Crystal, Symmetry, Theory, Result
Rb₂MgPu₃O₁₂, "R3̄m, No. 166", r²SCAN, splitting between the top valence band and the next same-spin band 0.50 eV
Fe₆OF₁₁, "Cm, No. 8", r²SCAN+U, splitting between the top valence band and the next same-spin band 0.22 eV; energy spacing ΔE between the α- and β-spin valence-band tops 0.03 eV
weberite-type Ag2MgCrF7, Imma, r²SCAN+U, splitting between the top valence band and the next same-spin band 0.00 eV
LuUF₆, "Fm3̄m, No. 225", r²SCAN+U, splitting between the top valence band and the next same-spin band 0.00 eV
PbNiCo₃O₈, "C2/m, No. 12", r²SCAN+U, splitting between the top valence band and the next same-spin band 0.22 eV
Li₂MoO₃, "C2/m, No. 12", r²SCAN+U, splitting between the top valence band and the next same-spin band 0.00 eV
Rb2AgCuF6, Fm-3m, r²SCAN, splitting between the top valence band and the next same-spin band 0.35 eV
Pr₂Fe₂O₃Se₂, "I4/mmm, No. 139", r²SCAN, splitting between the top valence band and the next same-spin band 0.17 eV
CrH₁₆C₈O₂Br₂, "P1̄, No. 2", r²SCAN+rVV10, splitting between the top valence band and the next same-spin band 0.83 eV
SrNi₂Ti₂O₇, "Fmm2, No. 42", r²SCAN+U, splitting between the top valence band and the next same-spin band 0.01 eV
Ba₄LaCrTi₄O₁₅, "Cmmm, No. 65", r²SCAN+U, splitting between the top valence band and the next same-spin band 0.00 eV
Ac2NiOsO8, P-1, r²SCAN+U, splitting between the top valence band and the next same-spin band 0.50 eV
Cr₄O(PO₄)₂, "P2₁/c, No. 14", r²SCAN+U, splitting between the top valence band and the next same-spin band 0.00 eV
RbTl₂MoBr₈, "P2/m, No. 10", r²SCAN+U+rVV10, splitting between the top valence band and the next same-spin band 0.32 eV
PdS₂O₇, "P2₁/c, No. 14", r²SCAN, splitting between the top valence band and the next same-spin band 0.00 eV
CsCe₂Br₇, "Pnma, No. 62", r²SCAN+U, splitting between the top valence band and the next same-spin band 0.00 eV; energy spacing ΔE between the α- and β-spin valence-band tops 1.17 eV
MnTiTeO₆, "P3̄1c, No. 163", r²SCAN+U, splitting between the top valence band and the next same-spin band 0.10 eV
FePaSi2O8, I-4m2, r²SCAN+U, splitting between the top valence band and the next same-spin band 0.00 eV
C₂₈H₂₈MnN₆O₁₂, "P1̄, No. 2", r²SCAN+rVV10, splitting between the top valence band and the next same-spin band 0.21 eV; energy spacing ΔE between the α- and β-spin valence-band tops 1.73 eV
LiMnOsO₆, "C2, No. 5", r²SCAN, splitting between the top valence band and the next same-spin band 0.95 eV
Ba₂Cu(PO₄)₂, "C2/m, No. 12", r²SCAN, splitting between the top valence band and the next same-spin band 0.32 eV
Li₄CuNpO₆, "C2, No. 5", r²SCAN, splitting between the top valence band and the next same-spin band 0.26 eV
Pb₂PaVO₆, "P2₁/c, No. 14", r²SCAN, splitting between the top valence band and the next same-spin band 0.00 eV
Cs₂MnBr₂Cl₄, "I4/mmm, No. 139", r²SCAN+U+rVV10, splitting between the top valence band and the next same-spin band 0.00 eV
Na3Mg2OsO6, C2/m, r²SCAN, splitting between the top valence band and the next same-spin band 0.13 eV
Ni₃OF₅, "Pmn2₁, No. 31", r²SCAN+U, splitting between the top valence band and the next same-spin band 0.05 eV
FrNiVF₆, "Imma, No. 74", r²SCAN+U, splitting between the top valence band and the next same-spin band 0.01 eV
Li4ZnFeO6, C2, r²SCAN+U, splitting between the top valence band and the next same-spin band 0.06 eV
Ca₄GdO(BO₃)₃, "Cm, No. 8", r²SCAN, splitting between the top valence band and the next same-spin band 0.01 eV
Ce₃PuO₈, "R3̄m, No. 166", r²SCAN, splitting between the top valence band and the next same-spin band 0.14 eV
Ti₂NbO₆, "P3̄1m, No. 162", r²SCAN+U, splitting between the top valence band and the next same-spin band 2.49 eV
Tl₂CdNpS₄, "P2/m, No. 10", r²SCAN+rVV10, splitting between the top valence band and the next same-spin band 0.17 eV